Calculated properties

Calculations on CuGa in C2/m with DFT-r2SCAN yield a Drude plasma frequency of 6.89 eV, a √⟨v_F²⟩ of 10.4 ×10⁵ m/s, a ρλ of 11.4 ×10⁻¹⁶ Ω m², an ωp,min of 6.17 eV, a highest plasma frequency ωp in any direction of 7.48 eV and an electrical resistivity times electron mean free path (ρ·λ) for transport along the best axis of 9.97 ×10⁻¹⁶ Ω m².

With r²SCAN with HSE06 band edges, we obtain for an oxygen-site vacancy in BiMgVO₅ in P2₁/c (at (0.24, 0.03, 0.98), Wyckoff 4e, for the growth condition that minimizes the defect's E_f) (remark: further charges may be stable) a charge-state +2 formation energy (EF at the VB maximum) of -3.38 eV, a charge-state +1 formation energy (EF at the VB maximum) of -0.59 eV and a charge-state 0 formation energy (EF at the VB maximum) of 2.02 eV.

Calculations on LuCr₄Al₈ in I4/mmm with DFT-r2SCAN yield an occupation n_3p per Al atom of 2.2 and an Al 3p-band center vs. EF (occupied states) of -3.72 eV.

With B1WC, we obtain for ordered RuAl₁.₅Ga₀.₅ in C2 a calculated lowest direct band-gap energy E_dir of 1.898 eV.

Calculations on nickel diiodate in P2₁ with DFT-r2SCAN yield a mean local plus induced spin moment per Ni atom of 2 Bohr magnetons.

Calculations on CaAu₂ (001) in Imma (Ca termination above 2 Au) with DFT-r2SCAN yield a specific surface energy of 0.95 J/m2.

Calculations on P6₃/mmc MoSe₂(0001) covered by R3̄m KPrO₂(0001) with r²SCAN+rVV10 with HSE06 band edges (remark: 4f levels left out) yield a barrier height for holes going from KPrO₂ to MoSe₂ of 0.195 eV and a barrier height for electrons going from MoSe₂ to KPrO₂ of 3.82 eV.

With DFT-r2SCAN, we obtain for SrSi(AsO₄)₂ in C2/m (remark: has imaginary modes; without LO-TO splitting) a maximum zone-center phonon frequency (no LO-TO splitting) of 969 cm-1.

With r²SCAN shifted to the HSE06 gap, we obtain for terbium oxide telluride in I4/mmm a long-wavelength index of refraction of 2.51, an electronic dielectric constant of 6.30, a real refractive index (589 nm) of 2.69, a static electronic birefringence of 0.242, a birefringence value (Δn) at λ = 589 nm of 0.345 and a direct absorption onset at α = 1 μm⁻¹ of 2.97 eV.

Calculations on Zn₂SnSiP₄ (001) in I4̄ (a half-occupied layer of P termination above ZnSi, from the bulk band edges) with DFT-HSE06 yield a valence band maximum below the vacuum level of 6.15 eV.

With DFT-r2SCAN, we obtain for Pd₆Au₂Sb in C2/m a zz component of the Sb electric-field-gradient tensor in its principal axis system of -10.3 ×10²¹ V/m², an EFG asymmetry parameter η at the Sb site of 0.80, a modulus of the antimony nuclear quadrupole coupling e²Qq/h of 136 MHz and a frequency of the uppermost Sb NQR line of 37.0 MHz.

With DFT-r2SCAN, we obtain for Ba₃Pt₂ZrO₉ in P6₃/mmc (300 K) a cubic anharmonicity of the forces at classical thermal amplitudes as a percentage of the harmonic term of 14, a Γ_4ph as a percentage of Γ_total for heat-carrying phonons of 12 and an off-diagonal contribution to lattice thermal conductivity in percent of 13.